dolomite-type BaTiB2O6 (space group R-3, No. 148), Si_B defect by r2SCAN with HSE06 band edges (remark: further charges may be stable; The perfect crystal gains by a distortion that a defect or a carrier set off in another calculation, so it is probably unstable at 0 K, and these numbers are for the undistorted form) → (+/0) thermodynamic transition level above the valence band edge 3.25 eV, (+/0) thermodynamic transition level below the conduction band edge 0.99 eV
Zn3HgSe4 (space group Pmn21, No. 31), Li_Hg defect by DD-RSH-CAM → (0/-) thermodynamic transition level above the valence band edge 0.06 eV, (0/-) thermodynamic transition level below the conduction band edge 2.14 eV
Al5Y3O12 garnet, Mg_Al defect, site 16a at 0 0 0 by r2SCAN with HSE06 band edges → (0/-) thermodynamic transition level above the valence band edge 1.17 eV, (0/-) thermodynamic transition level below the conduction band edge 5.09 eV
Ba2In2O5 (space group Ima2), interstitial O by DFT-HSE06 (remark: further charges may be stable) → (0/-) thermodynamic transition level above the valence band edge 0.57 eV, (0/-) thermodynamic transition level below the conduction band edge 1.61 eV, (-/2-) thermodynamic transition level above the valence band edge 0.68 eV, (-/2-) thermodynamic transition level below the conduction band edge 1.50 eV
ecandrewsite (TiZnO3), Li_Zn defect by r2SCAN with HSE06 band edges → (+/-) thermodynamic transition level above the valence band edge 0.67 eV, (+/-) thermodynamic transition level below the conduction band edge 4.10 eV
SrVO5SeF (space group Pbca, No. 61), F_O defect, site 8c at 0.05 0.02 0.37 by r2SCAN with HSE06 band edges → (+/0) thermodynamic transition level above the valence band edge 2.10 eV, (+/0) thermodynamic transition level below the conduction band edge 2.38 eV
TiSr6O8 (space group Fm-3m, No. 225), V_Ti defect by r2SCAN with HSE06 band edges → (3-/4-) thermodynamic transition level above the valence band edge 2.18 eV, (3-/4-) thermodynamic transition level below the conduction band edge 2.57 eV
cubic ZrOS, S_i defect by DFT-HSE06 → (2+/0) thermodynamic transition level above the valence band edge 0.73 eV, (2+/0) thermodynamic transition level below the conduction band edge 2.81 eV, (0/2-) thermodynamic transition level above the valence band edge 2.95 eV, (0/2-) thermodynamic transition level below the conduction band edge 0.59 eV
periclase (MgO), Ti_Mg–N_O pair by DFT-HSE06 → (2+/+) thermodynamic transition level above the valence band edge 0.39 eV, (2+/+) thermodynamic transition level below the conduction band edge 6.16 eV, (+/0) thermodynamic transition level above the valence band edge 4.07 eV, (+/0) thermodynamic transition level below the conduction band edge 2.47 eV, (0/-) thermodynamic transition level above the valence band edge 6.12 eV, (0/-) thermodynamic transition level below the conduction band edge 0.42 eV
antifluorite Be2C, Cu_Be defect by r2SCAN with HSE06 band edges → (0/-) thermodynamic transition level above the valence band edge 0.05 eV, (0/-) thermodynamic transition level below the conduction band edge 1.86 eV
ZnTe (space group F-43m), Zn on Te's site by DFT-HSE06 → (-/2-) thermodynamic transition level above the valence band edge 2.03 eV, (-/2-) thermodynamic transition level below the conduction band edge 0.29 eV
Nb2ZrZnO8 (space group P2, No. 3), Al_Zn defect by r2SCAN with HSE06 band edges (remark: further charges may be stable) → (+/0) thermodynamic transition level above the valence band edge 4.11 eV
RhF3 (space group R-3c, No. 167), Li_i defect by r2SCAN with HSE06 band edges (remark: further charges may be stable) → (+/0) thermodynamic transition level above the valence band edge 2.36 eV, (+/0) thermodynamic transition level below the conduction band edge 0.78 eV
akimotoite (MgSiO3), Al_Si defect by DFT-HSE06 (remark: further charges may be stable) → (0/-) thermodynamic transition level above the valence band edge 0.98 eV, (0/-) thermodynamic transition level below the conduction band edge 7.16 eV
Hf2TeS6 (space group C2/m, No. 12), H_i defect by DD-RSH-CAM → (+/-) thermodynamic transition level above the valence band edge 1.46 eV, (+/-) thermodynamic transition level below the conduction band edge 0.39 eV
V2Bi4O11 (space group P-1, No. 2), Bi_i defect by r2SCAN with HSE06 band edges (remark: further charges may be stable) → (3+/2+) thermodynamic transition level above the valence band edge 2.33 eV, (2+/+) thermodynamic transition level above the valence band edge 2.71 eV, (2+/+) thermodynamic transition level below the conduction band edge 0.59 eV